Calculated properties

crystal, space group, method, result
In7GaSb8, "P-4m2, #115", DFT-r2SCAN, volume of the unit cell 551.3 Å³; number of formula units Z 1
Cu6PbWSe8, F-43m, PBEsol+U, unit cell volume (64 atoms) 1441 Å³
BaLaCuCoO5, "P4mm, #99", r2SCAN+U, volume of the conventional unit cell (9 atoms) 120.5 Å³
Fe5PtNi4, "P4/mmm, #123", PET-OMat-S (machine-learned potential), conventional cell volume (Z = 1) 118.3 Å³; volume per atom 11.83 Å³